r2SCAN gives the yttrium zirconium germanide YZrGe4 (space group Amm2) a number of electrons in occupied 4p states per Ge atom of 2.7 and a DOS-weighted average of E − E_F over occupied Ge 4p states of -3.03 eV.
r2SCAN predicts that the barium strontium yttrium oxide Ba2SrYO4 (space group P2/m) has a number of electrons in occupied 5p states per Ba atom of 5.8, a DOS-weighted average of E − E_F over occupied Ba 5p states of -14.22 eV, a number of electrons in occupied 4d states per Y atom of 1.3, a DOS-weighted average of E − E_F over occupied Y 4d states of -4.71 eV, a number of electrons in occupied 2p states per O atom of 5.2 and a DOS-weighted average of E − E_F over occupied O 2p states of -4.48 eV.
r2SCAN predicts that the barium palladium arsenide BaPd6As4 (space group P-6m2) has a number of electrons in occupied 5p states per Ba atom of 5.9, a DOS-weighted average of E − E_F over occupied Ba 5p states of -13.12 eV, a number of electrons in occupied 4d states per Pd atom of 9.2, a DOS-weighted average of E − E_F over occupied Pd 4d states of -3.24 eV, a number of electrons in occupied 4s states per As atom of 1.7 and a DOS-weighted average of E − E_F over occupied As 4s states of -11.50 eV.
r2SCAN+rVV10 gives C7H4Cu2N6 (space group P212121) a number of electrons in occupied 3d states per Cu atom of 9.7, a centroid of the occupied Cu 3d PDOS (E_VBM = 0) of -1.20 eV, a number of electrons in occupied 2p states per C atom of 2.5, a centroid of the occupied C 2p PDOS (E_VBM = 0) of -5.80 eV, a number of electrons in occupied 2p states per N atom of 3.3 and a centroid of the occupied N 2p PDOS (E_VBM = 0) of -5.49 eV.
r2SCAN gives Sc5Ni4Pd intermetallic (space group P4/mmm) a number of electrons in occupied 3d states per Sc atom of 1.9, a DOS-weighted average of E − E_F over occupied Sc 3d states of -2.25 eV, a number of electrons in occupied 3d states per Ni atom of 8.9, a DOS-weighted average of E − E_F over occupied Ni 3d states of -2.12 eV, a number of electrons in occupied 4d states per Pd atom of 9.3 and a DOS-weighted average of E − E_F over occupied Pd 4d states of -3.72 eV.
r2SCAN+rVV10 predicts that PtLa6As2Se3 (space group C2/m) has a number of electrons in occupied 5d states per La atom of 2.0, a DOS-weighted average of E − E_F over occupied La 5d states of -2.87 eV, a number of electrons in occupied 4f states per La atom of 0.2, a DOS-weighted average of E − E_F over occupied La 4f states of -2.53 eV, a number of electrons in occupied 5d states per Pt atom of 8.9 and a DOS-weighted average of E − E_F over occupied Pt 5d states of -3.58 eV.
r2SCAN+rVV10 predicts that C12H14Cl4N4O2Pt (space group P-1) has a number of electrons in occupied 2p states per N atom of 3.5, a centroid of the occupied N 2p PDOS (E_VBM = 0) of -6.52 eV, a number of electrons in occupied 1s states per H atom of 0.6, a centroid of the occupied H 1s PDOS (E_VBM = 0) of -7.32 eV, a number of electrons in occupied 3p states per Cl atom of 5.5 and a centroid of the occupied Cl 3p PDOS (E_VBM = 0) of -2.51 eV.
r2SCAN+rVV10 gives CaZrBi intermetallic (space group I4/mmm) a number of electrons in occupied 4d states per Zr atom of 3.2, a DOS-weighted average of E − E_F over occupied Zr 4d states of -1.35 eV, a number of electrons in occupied 6s states per Bi atom of 1.7, a DOS-weighted average of E − E_F over occupied Bi 6s states of -11.40 eV, a number of electrons in occupied 6p states per Bi atom of 4.4 and a DOS-weighted average of E − E_F over occupied Bi 6p states of -2.97 eV.
r2SCAN gives Ni9SbAs2 (space group P4/mmm) a number of electrons in occupied 4s states per As atom of 1.7, a DOS-weighted average of E − E_F over occupied As 4s states of -12.68 eV, a number of electrons in occupied 4p states per As atom of 3.7 and a DOS-weighted average of E − E_F over occupied As 4p states of -5.73 eV.
r2SCAN predicts that Ir3AuZn4 (space group I4/mmm) has a number of electrons in occupied 5d states per Ir atom of 8.5, a DOS-weighted average of E − E_F over occupied Ir 5d states of -2.33 eV, a number of electrons in occupied 5d states per Au atom of 9.7, a DOS-weighted average of E − E_F over occupied Au 5d states of -5.25 eV, a number of electrons in occupied 3d states per Zn atom of 10 and a DOS-weighted average of E − E_F over occupied Zn 3d states of -7.11 eV.
r2SCAN+U gives vanadium fluorophosphate (space group P-1) a number of electrons in occupied 2p states per F atom of 5.5 and a centroid of the occupied F 2p PDOS (E_VBM = 0) of -4.63 eV.
r2SCAN+rVV10 gives the silver chloride Ag2Cl13 (space group P-1) a number of electrons in occupied 4d states per Ag atom of 9.4, a DOS-weighted average of E − E_F over occupied Ag 4d states of -3.80 eV, a number of electrons in occupied 3p states per Cl atom of 5.1 and a DOS-weighted average of E − E_F over occupied Cl 3p states of -2.38 eV.
r2SCAN+U+rVV10 gives Ni2(TeO3)Cl2 (space group P21/m) a number of electrons in occupied 3p states per Cl atom of 5.6, a centroid of the occupied Cl 3p PDOS (E_VBM = 0) of -2.38 eV, a number of electrons in occupied 2p states per O atom of 5.1 and a centroid of the occupied O 2p PDOS (E_VBM = 0) of -3.32 eV.
r2SCAN predicts that the barium zinc tin silicide BaZn2SnSi (space group I4mm) has a number of electrons in occupied 5p states per Ba atom of 6.0, a DOS-weighted average of E − E_F over occupied Ba 5p states of -13.88 eV, a number of electrons in occupied 3d states per Zn atom of 10, a DOS-weighted average of E − E_F over occupied Zn 3d states of -7.70 eV, a number of electrons in occupied 5s states per Sn atom of 1.6 and a DOS-weighted average of E − E_F over occupied Sn 5s states of -7.74 eV.
r2SCAN+rVV10 predicts that the thallium bismuth titanium sulfide Tl3Bi3TiS8 (space group R-3m) has a number of electrons in occupied 6s states per Tl atom of 1.9, a centroid of the occupied Tl 6s PDOS (E_VBM = 0) of -4.35 eV, a number of electrons in occupied 6p states per Tl atom of 0.9, a number of electrons in occupied 6s states per Bi atom of 1.9, a centroid of the occupied Bi 6s PDOS (E_VBM = 0) of -10.06 eV and a number of electrons in occupied 6p states per Bi atom of 2.2.
r2SCAN+rVV10 gives InCdSbSe (space group R3m) a number of electrons in occupied 4d states per Cd atom of 10, a centroid of the occupied Cd 4d PDOS (E_VBM = 0) of -8.85 eV, a number of electrons in occupied 5s states per In atom of 1.1, a centroid of the occupied In 5s PDOS (E_VBM = 0) of -6.09 eV, a number of electrons in occupied 5p states per In atom of 1.8 and a number of electrons in occupied 5s states per Sb atom of 1.5.
r2SCAN predicts that MnPdTiSe4 (space group Cm) has a number of electrons in occupied 4p states per Se atom of 4.6 and a DOS-weighted average of E − E_F over occupied Se 4p states of -3.64 eV.
r2SCAN+rVV10 predicts that TcS2O8 (space group C2/c) has a number of electrons in occupied 4d states per Tc atom of 4.8, a centroid of the occupied Tc 4d PDOS (E_VBM = 0) of -2.99 eV, a number of electrons in occupied 3p states per S atom of 1.3, a centroid of the occupied S 3p PDOS (E_VBM = 0) of -6.90 eV, a number of electrons in occupied 2p states per O atom of 4.8 and a centroid of the occupied O 2p PDOS (E_VBM = 0) of -3.75 eV.
r2SCAN gives the scandium copper silicide Sc2Cu2Si3 (space group Cmcm) a number of electrons in occupied 3d states per Sc atom of 2.0, a DOS-weighted average of E − E_F over occupied Sc 3d states of -2.51 eV, a number of electrons in occupied 3d states per Cu atom of 9.7, a DOS-weighted average of E − E_F over occupied Cu 3d states of -4.18 eV, a number of electrons in occupied 3p states per Si atom of 3.3 and a DOS-weighted average of E − E_F over occupied Si 3p states of -4.00 eV.
r2SCAN gives Sr2Mg15Al2 intermetallic (space group R-3m) a number of electrons in occupied 3p states per Al atom of 3.3 and a DOS-weighted average of E − E_F over occupied Al 3p states of -2.35 eV.
r2SCAN+rVV10 gives the lithium thallium mercury bromide LiTlHg2Br6 (space group C2/c) a number of electrons in occupied 6s states per Tl atom of 2.0, a centroid of the occupied Tl 6s PDOS (E_VBM = 0) of -3.36 eV, a number of electrons in occupied 6p states per Tl atom of 0.9, a number of electrons in occupied 5d states per Hg atom of 10, a centroid of the occupied Hg 5d PDOS (E_VBM = 0) of -6.10 eV and a number of electrons in occupied 4p states per Br atom of 5.5.
r2SCAN predicts that the gallium plutonium sulfide GaPu3S6 (space group Cmc21) has a number of electrons in occupied 3p states per S atom of 4.5 and a centroid of the occupied S 3p PDOS (E_VBM = 0) of -3.14 eV.
r2SCAN predicts that FeSi-type cobalt monosilicide has a number of electrons in occupied 3d states per Co atom of 8.1, a DOS-weighted average of E − E_F over occupied Co 3d states of -2.24 eV, a number of electrons in occupied 3p states per Si atom of 2.8 and a DOS-weighted average of E − E_F over occupied Si 3p states of -5.44 eV.
r2SCAN+rVV10 predicts that SnSbAs2 (space group Cm) has a number of electrons in occupied 5s states per Sn atom of 1.6, a DOS-weighted average of E − E_F over occupied Sn 5s states of -6.88 eV, a number of electrons in occupied 5p states per Sn atom of 2.2, a number of electrons in occupied 5s states per Sb atom of 1.8, a DOS-weighted average of E − E_F over occupied Sb 5s states of -9.08 eV and a number of electrons in occupied 5p states per Sb atom of 2.8.